DFT results

trigonal PbAs2O6 [P-31m] by PET-OMat-S (machine-learned potential) => unit cell volume 119.3 Å³, number of atoms in the cell 9
triclinic RbH2I3O9 [P1] by HSE06+D3 => unit cell volume 435.0 Å³, number of atoms in the cell 30, volume per atom 14.50 Å³
tetragonal Sc2PtPd [P4/mmm] by PBEsol => cell volume V 69.42 Å³, number of atoms in the cell 4, volume per atom 17.36 Å³
rhombohedral LaBO3 [R-3c] by PBE => volume of the conventional unit cell (hexagonal axes, Z = 6) 426.6 Å³, volume per atom 14.22 Å³
α-quartz GeO2 [P3_221] by MACE-MPA-0+D3(BJ) (machine-learned potential) => volume of the unit cell (Z = 3) 123.9 Å³
rhombohedral Tl2HgNpBr6 [R3] by r²SCAN+rVV10 => unit cell volume (hexagonal axes) 1187 Å³, number of formula units Z 3, volume per atom 39.58 Å³
TiTaO4 [Pmn21] by PET-OMat-S (machine-learned potential) => cell volume V (Z = 2) 137.8 Å³, volume per atom 11.48 Å³
monoclinic Al2Ga2P3Sb [Cm] by r²SCAN => unit cell volume 357.3 Å³, number of formula units Z 2, volume per atom 22.33 Å³
YAlO3 [R-3c] by r²SCAN => unit cell volume (hexagonal axes) 302.8 Å³, number of formula units Z 6, volume per atom 10.09 Å³
monoclinic Ba3Ca2Si2N6 [C2/c] by r²SCAN => unit-cell volume 894.9 Å³, number of atoms in the cell 52
cubic CuSn3 [Pm-3m] by PBEsol => unit cell volume 90.35 Å³, number of formula units Z 1
trigonal K2SnNb3O9 [P3m1] by r²SCAN => conventional cell volume (Z = 1) 195.9 Å³
CsKH6HfO6 [R3] by PBEsol (remark: doubtful: it relaxed to a cell whose proportions differ from the given one's by over 8%) => unit-cell volume (hexagonal axes, 45 atoms) 513.8 Å³, volume per atom 11.42 Å³
tetragonal Ga2SiS [I-42d] by GAM => unit cell volume (16 atoms) 366.0 Å³, volume per atom 22.87 Å³
orthorhombic TaPd2 [Immm] by PET-OMat-S (machine-learned potential) => unit cell volume 95.42 Å³, number of atoms in the cell 6
rhombohedral RbLi2PBr6 [R-3] by r²SCAN => unit cell volume (hexagonal axes) 950.6 Å³, number of atoms in the cell 30